Calculated properties

| compound | space group | system | functional | remark | result | experimental value |
|---|---|---|---|---|---|---|
| orthorhombic DyPdSn | Pnma | - | r2SCAN | 4f levels left out | energy above hull (E_hull) 8 meV per atom; DOS at the Fermi level 0.43 per eV per atom; bare electronic specific heat coefficient γ 3.06 mJ/(mol K²); mass per unit volume 9.80 g/cm³; DFT+SOC formation energy -0.983 eV per atom | - |
| orthorhombic Ti5VSn2O2 | Amm2 | under 3 GPa pressure | PBEsol+DMFT | - | electronic specific heat coefficient 22.64 mJ/(mol K²) | - |
| hexagonal Ni2InSb | P-6m2 | - | PBEsol+DMFT | - | electronic specific heat coefficient 6.468 mJ/(mol K²) | - |
| body-centered tetragonal elemental tin (Sn) | I4/mmm | - | r2SCAN | - | energy above hull (E_hull) 230 meV per atom; cohesion energy 3.03 eV per atom; DOS at the Fermi level 0.51 per eV per atom; bare electronic specific heat coefficient γ 1.21 mJ/(mol K²); mass per unit volume 7.24 g/cm³; DFT+SOC formation energy 0.235 eV per atom | formation enthalpy -0.5 kcal/mol, or -0.0217 eV/atom (II); Sn (phase not stated): cohesive energy 301 kJ/mol, or 3.12 eV per atom (atomization enthalpy at 0 K); Sn (β (white), I41/amd): Sommerfeld coefficient 1.78 mJ/(mol K²), density 7.31 g/cm³ (293 K) |
| Ba5LaO6 | C2/m | - | r2SCAN | - | energy above hull (E_hull) 8 meV per atom; cohesion energy 5.43 eV per atom; DOS at the Fermi level 0.18 per eV per atom; bare electronic specific heat coefficient γ 5.2 mJ/(mol K²); mass per unit volume 6.25 g/cm³ | - |
| rhombohedral MgHgO2 | R-3m | - | r2SCAN, quasi-harmonic to first order, at constant pressure, with the electrons' part, if any | - | r2SCAN isobaric heat capacity at 300 K 80.8 J/(mol K) | - |
| monoclinic Ag2Ga2TeS3 | C2 | - | r2SCAN, harmonic, at constant volume | - | harmonic heat capacity CV at 298 K (r2SCAN) 185.6 J/(mol K) | - |
| Mo3Co2BeC | Fd-3m | - | r2SCAN, harmonic, at constant volume | - | harmonic heat capacity CV at 298 K (r2SCAN) 144.2 J/(mol K) | - |
| Sc4GeC2S | P-6m2 | - | r2SCAN | - | energy above hull (E_hull) 27 meV per atom; cohesion energy 5.91 eV per atom; DOS at the Fermi level 0.09 per eV per atom; bare electronic specific heat coefficient γ 1.68 mJ/(mol K²); mass per unit volume 3.98 g/cm³ | - |
| cubic Y6Al2C | Fm-3m | - | PBEsol | - | min. optical phonon freq. at Γ (imag. as negative) 46.02 cm-1; average linear thermal expansion coefficient at 300 K 9.290 ppm/°C; mean Gruneisen parameter ⟨γ⟩ (300 K) 1.094; Cp at 300 K 214.20 J/(mol K); 298.15 K entropy 309.42 J/(mol K) | - |
| tetragonal TiNbO4 | I-4m2 | uniaxial strain ∥ [001]: +2%, transverse dimensions constant | PBEsol+DMFT | - | electronic specific heat coefficient 111.90 mJ/(mol K²) | - |
| trigonal Ta2W9Mo | P-3m1 | biaxially strained by +0.8% in the (11-20) plane | PBEsol+DMFT | - | electronic specific heat coefficient 9.07 mJ/(mol K²) | - |
| orthorhombic SrNiSi2 | Cmcm | - | r2SCAN | - | energy above hull (E_hull) 53 meV per atom; cohesion energy 4.47 eV per atom; DOS at the Fermi level 0.45 per eV per atom; bare electronic specific heat coefficient γ 4.24 mJ/(mol K²); mass per unit volume 4.61 g/cm³ | - |
| Sc2FeAlC | P4/mmm | - | r2SCAN | - | energy above hull (E_hull) 92 meV per atom; cohesion energy 5.24 eV per atom; DOS at the Fermi level 0.39 per eV per atom; bare electronic specific heat coefficient γ 4.60 mJ/(mol K²); mass per unit volume 3.95 g/cm³ | - |
| monoclinic RhNbO4 | P2/c | - | r2SCAN | - | S_vib(50 K) 4.2 J/(mol K); S_vib(100 K) 19.2 J/(mol K); S_vib(200 K) 60.6 J/(mol K); S_vib(298 K) 99.6 J/(mol K); S_vib(600 K) 187.2 J/(mol K); S_vib(1000 K) 259.8 J/(mol K) | - |
| tetragonal UOs2Si2 | I4/mmm | - | r2SCAN | - | energy above hull (E_hull) 0.0 meV per atom; cohesion energy 6.89 eV per atom; DOS at the Fermi level 0.61 per eV per atom; bare electronic specific heat coefficient γ 7.15 mJ/(mol K²); mass per unit volume 13.44 g/cm³; DFT+SOC formation energy -0.682 eV per atom | - |
| monoclinic Sr2Zn(OH)6 (strontium hexahydroxozincate) | P21/c | - | r2SCAN | - | S_vib(50 K) 22 J/(mol K); S_vib(100 K) 74 J/(mol K); S_vib(200 K) 177 J/(mol K); S_vib(298 K) 261 J/(mol K); S_vib(600 K) 447 J/(mol K); S_vib(1000 K) 603 J/(mol K) | - |
| cubic Ta2MoOs | Fm-3m | - | PET-MAD, by thermodynamic integration | - | melting temperature from a universal interatomic potential 2454 K; latent heat of fusion (universal MLIP) 212.8 kJ/mol; volume change on fusion calculated with a universal interatomic potential 6.5 % | - |
| orthorhombic Nb6AlSn | Amm2 | - | r2SCAN | - | energy above hull (E_hull) 41 meV per atom; cohesion energy 5.88 eV per atom; DOS at the Fermi level 0.52 per eV per atom; bare electronic specific heat coefficient γ 9.84 mJ/(mol K²); mass per unit volume 8.05 g/cm³; DFT+SOC formation energy -0.204 eV per atom | - |
| trigonal CaAl2Sn2 | P-3m1 | - | r2SCAN | - | energy above hull (E_hull) 49 meV per atom; cohesion energy 3.44 eV per atom; DOS at the Fermi level 0.14 per eV per atom; bare electronic specific heat coefficient γ 1.65 mJ/(mol K²); mass per unit volume 4.19 g/cm³; DFT+SOC formation energy -0.282 eV per atom | - |
| monoclinic La3BiPO | P21/m | - | r2SCAN+rVV10 | - | energy above hull (E_hull) 47 meV per atom; cohesion energy 5.68 eV per atom; DOS at the Fermi level 0.43 per eV per atom; bare electronic specific heat coefficient γ 6.12 mJ/(mol K²); mass per unit volume 6.28 g/cm³; DFT+SOC formation energy -2.075 eV per atom | - |
| Cs2Cu3AcF12 | R-3m | - | r2SCAN | - | energy above hull (E_hull) 28 meV per atom; cohesion energy 4.22 eV per atom; DOS at the Fermi level 0.04 per eV per atom; bare electronic specific heat coefficient γ 1.6 mJ/(mol K²); mass per unit volume 5.29 g/cm³; DFT+SOC formation energy -2.711 eV per atom | - |
| tetragonal ScHfInAl | P4mm | - | r2SCAN | - | energy above hull (E_hull) 96 meV per atom; cohesion energy 4.51 eV per atom; DOS at the Fermi level 0.67 per eV per atom; bare electronic specific heat coefficient γ 6.28 mJ/(mol K²); mass per unit volume 7.46 g/cm³; DFT+SOC formation energy -0.420 eV per atom | - |
| a-Co0.56B0.28Hf0.1Ni0.06 | - | - | r2SCAN | a learned potential made the glass | phonon entropy Sph (T = 300 K) 2.95 k_B per atom; zero point energy EZP 52.4 meV per atom | - |